Simulation summary

| Compound | Space group | System | Method | Remark | Result |
|---|---|---|---|---|---|
| Li2TlPBr6 | R-3, no. 148 | - | PET-OMat-S (machine-learned potential) | - | elastic constant C44 5.10 GPa; Poisson's ratio (Hill average) 0.277; longitudinal speed of sound in a polycrystal 2.482 km/s; transverse speed of sound in a polycrystal 1.378 km/s; elastic Debye temperature 145.4 K |
| gamma-TiCu | - | temp. 600 K | r²SCAN | - | median free path (heat carriers) 7.5 nm; median speed (heat carriers) 2.7 km/s; median lifetime (heat carriers) 2.6 ps |
| Li3VO4·6H2O | R3, no. 146 | temp. 300 K | r²SCAN | - | frequency below which heat is carried (50%) 47 cm-1; frequency below which heat is carried (90%) 140 cm-1 |
| LaAuO3 | Pbcm, no. 57 | - | HSE | - | theoretical least direct gap 3.51 eV |
| YNi3Ga2 | P6/mmm, no. 191 | - | r²SCAN | - | wavelength (dip in reflectance) 520 nm; reflectance (dip in reflectance) 36 % |
| Pd3AgAu3 | P63/m, no. 176 | - | r²SCAN | - | states at the Fermi level 0.35 per eV per atom |
| barium hexaselenohypodiphosphate (Ba2P2Se6) | P21/c, no. 14 | vacancy on the selenium sublattice, reduced coordinates (0.33, 0.52, 0.26), position 4e | r²SCAN+rVV10 with HSE06 band edges | - | unpaired electrons (charge +2) 0.00; unpaired electrons (charge +1) 1; unpaired electrons (charge 0) 0.00 |
| Cu3Ga3SiSe8 | P-4, no. 81 | - | r²SCAN | the crystal is unstable | energy to give off solid Se 0.75 eV per Se atom |
| K2Ge(IO3)6 | R-3, no. 148 | aluminum dopant on a germanium site | r²SCAN with HSE06 band edges | - | zero phonon line (electron capture at charge 0) 3.66 eV; relaxation energy (electron capture at charge 0) 1.46 eV; mean phonon energy (electron capture at charge 0) 48 meV; lower bound on the Huang Rhys factor (electron capture at charge 0) 30.6; classical barrier to nonradiative capture (electron capture at charge 0) 0.83 eV; emission peak if radiative (electron capture at charge 0) 2.20 eV |
| C14H18Br2N2O2 | P21/c, no. 14 | - | r²SCAN+rVV10 | - | mean Bader charge (C) 0.27 e; mean Bader charge (H) 0.10 e; mean Bader charge (O) -1.24 e; mean Bader charge (N) -1.34 e; mean Bader charge (Br) -0.20 e |
| AgFe2GaTe4 | I-42m | - | HSE | - | theoretical least direct gap 2.07 eV |
| BaNi3V2O8(OH)2 | R-3m | - | r²SCAN+U | without LO-TO splitting | highest zone-center phonon frequency 3258 cm-1 |
| CdSe (110) [F-43m]/AgGaTe2 (110) [I-42d] heterostructure | - | - | r²SCAN+rVV10 with HSE06 band edges | not checked against measurements | valence offset (film less substrate) -0.89 eV; conduction offset (film less substrate) -0.55 eV |
| K3TiV2O8 | C2/m | - | r²SCAN+U shifted to the HSE06 gap | - | refractive index at 589 nm (along b) 2.52 |
| HfRh8 | I4/mmm, no. 139 | - | r²SCAN | - | formation energy -0.29 eV/atom |
| AgInS2 | Pna21 | Ca on In's site | the study of a defect (r²SCAN, against HSE06's band edges) | - | defect's formation energy in mid-gap, under the growth that favours it 1.20 eV |
| Pd3AuSb8 | R-3 | - | r²SCAN | - | plasma frequency 3.16 eV; rms Fermi velocity 5.50 ×10⁵ m/s; resistivity times mean free path 28.5 ×10⁻¹⁶ Ω m²; lowest plasma frequency 3.11 eV; highest plasma frequency 3.25 eV; resistivity times mean free path along best axis 27.3 ×10⁻¹⁶ Ω m² |
| Sc2CrAuC | P4/mmm, no. 123 | - | r²SCAN + spin-orbit coupling | - | orbital moments (spins along a, Cr) -0.041 μB |
| amorphous Sn79Zn21 oxide | - | - | r²SCAN+rVV10 | a learned potential made the glass | density 6.35 g/cm³ |
| TiGeO3 | I4/m, no. 87 | CB electrons | r²SCAN+U + spin-orbit coupling | - | Seebeck coefficient at 900 K (doping 1e+18 per cm³) -656 μV/K; Seebeck coefficient at 900 K (doping 1e+19 per cm³) -458 μV/K; Seebeck coefficient at 900 K (doping 1e+20 per cm³) -262 μV/K; Seebeck coefficient at 900 K (doping 1e+21 per cm³) -76 μV/K |
| MgNi3Sn3 | R-3, no. 148 | - | r²SCAN | - | resistivity times mean free path along worst axis 18.7 ×10⁻¹⁶ Ω m² |
| Sc12Co6Ge | Im-3 | - | r²SCAN | - | mean Bader basin volume (Sc) 13.6 Å³; mean Bader basin volume (Co) 23.5 Å³; mean Bader basin volume (Ge) 37.3 Å³ |
| NiV | Pm-3m, no. 221 | - | GGA-PBEsol | - | density of states within about 0.2 eV of the Fermi level 1.690 states/eV per atom; mean Fermi velocity 2.637 10⁵ m/s; spin polarisation near the Fermi level 6.22 %; largest spin moment on one atom 0.731 μB |
| Ti5Ta5Mo2 | C2/m, no. 12 | - | r²SCAN | - | reflectance (450 nm) 49 %; reflectance (550 nm) 47 %; reflectance (633 nm) 55 %; reflectance (650 nm) 57 % |